| Compound | Space group | Case | Functional | Remark | Result |
|---|---|---|---|---|---|
| Zr3Ga5 | Cmcm | Al substituting for Ga (site 1 of 3), 1 in 20 | r2SCAN+SOC | - | electronic density of states near the Fermi level (within about 0.4 eV) 0.348 states/eV per atom |
| orthorhombic SrSnO3(001) with a hexagonal Zr2InN(0001) overlayer | - | - | r2SCAN+rVV10 | this method failed a lab check: work of separation | separation work 4.49 J m⁻² |
| GdTaO4 | Cmc21, no. 36 | - | r²SCAN | - | electron effective mass along the a axis 0.62 m_e; electron effective mass along [001] 5.8 m_e; electron effective mass along [010] 8.8 m_e |
| Sc4MnGe8 | Pmm2, no. 25 | - | r²SCAN | - | first-neighbor distance r(Mn–Ge) 2.40 angstrom; Ge–Ge nearest-neighbor distance 2.53 angstrom; first-neighbor distance r(Sc–Ge) 2.77 angstrom |